DFT results

Formula & Symmetry & Functional & Remark & Result & experiment \\
\hline
Hf2TaB6 & P6/mmm & r²SCAN & - & D$_{calc}$ 11.60 g/cc; signed distance to the hull of all other phases (positive above) 15 meV/atom; cohesive energy 7.37 eV per atom; total DOS at the Fermi energy 0.19 per eV per atom & - \\
YMn2GeC & Cmcm & r²SCAN & - & D$_{calc}$ 6.26 g/cc; signed distance to the hull of all other phases (positive above) 33 meV/atom; cohesive energy 4.87 eV per atom; total DOS at the Fermi energy 0.46 per eV per atom & - \\
NiYSi$_{2}$ & Cmcm & r²SCAN & - & D$_{calc}$ 5.24 g/cc; signed distance to the hull of all other phases (positive above) -30 meV/atom; cohesive energy 5.40 eV per atom; total DOS at the Fermi energy 0.34 per eV per atom & - \\
CdKP & P$\bar{6}$m2 & r²SCAN & - & D$_{calc}$ 3.580 g/cc; ⟨d$_{NN}$⟩ 2.883 Å; unit-cell edge length a 4.382 Å; unit-cell edge length c 5.091 Å; avg. NN distance at the K site (12 neighbors) 3.589 Å & - \\
TaC (tantalum carbide) & Cmcm & r²SCAN & - & D$_{calc}$ 12.99 g/cc; ⟨d$_{NN}$⟩ 2.185 Å; unit-cell edge length a 3.119 Å; b-axis length 10.29 Å; unit-cell edge length c 3.074 Å; avg. NN distance at the C site (2 neighbors) 2.187 Å & TaC (Fm-3m): density 14.7 g/cm³ (listed as bulk density) \\
InMn$_{5}$Ti$_{6}$ & Immm & r²SCAN & - & D$_{calc}$ 6.01 g/cc & - \\
amorphous Sn42Mg30Zr20Zn8 oxide & - & r2SCAN+rVV10 & a learned potential made the glass & material density 5.458 g/cc; Young's modulus 126.417 GPa; avg. CN of cations 5.590; mean nearest-neighbour bond distance 2.071 Å; energy of formation -2.445 eV per atom & - \\
Ga2Al4As3N3 & P3m1 & r²SCAN & - & D$_{calc}$ 4.424 g/cc; ⟨d$_{NN}$⟩ 2.094 Å; unit-cell edge length a 3.540 Å; unit-cell edge length c 17.78 Å; avg. NN distance at the N site (4 neighbors) 2.058 Å & - \\
Mg$_{3}$SiB$_{4}$ & P$\bar{6}$m2 & r²SCAN & - & D$_{calc}$ 2.59 g/cc; signed distance to the hull of all other phases (positive above) 93 meV/atom; cohesive energy 4.41 eV per atom; total DOS at the Fermi energy 0.24 per eV per atom & - \\
Cu$_{2}$Ca$_{2}$O$_{5}$ & C2/c & r²SCAN & - & D$_{calc}$ 4.04 g/cc; cohesive energy 4.75 eV per atom & - \\
Cu2O & Cmcm & r²SCAN & elastically unstable & D$_{calc}$ 6.06 g/cc & Cu2O (phase not stated): density 6 g/cm³ (cubic crystals) \\
theta-Ga$_{2}$Cu & - & r²SCAN & - & D$_{calc}$ 7.40 g/cc; cohesive energy 3.27 eV per atom; total DOS at the Fermi energy 0.234 per eV per atom & - \\
SrY2Se4 & Fd-3m & r²SCAN & - & D$_{calc}$ 4.266 g/cc; ⟨d$_{NN}$⟩ 2.892 Å; unit-cell edge length a 12.19 Å; avg. NN distance at the Y site (6 neighbors) 2.884 Å & SrY2Se4 (CaFe2O4 type, Pnma): density 5 g/cm³ (X-ray density) \\
C$_{3}$HB$_{2}$N$_{2}$ & P$\bar{3}$m1 & r2SCAN+rVV10 & - & D$_{calc}$ 2.42 g/cc; signed distance to the hull of all other phases (positive above) 30 meV/atom; cohesive energy 6.67 eV per atom & - \\
BiY$_{2}$O$_{2}$ & I4/mmm & r²SCAN & - & D$_{calc}$ 6.89 g/cc; signed distance to the hull of all other phases (positive above) -62 meV/atom; cohesive energy 6.18 eV per atom; total DOS at the Fermi energy 0.12 per eV per atom & - \\
S$_{38}$Sb$_{29}$Se$_{33}$ glass & - & r2SCAN+rVV10 & - & material density 4.30 g/cc & - \\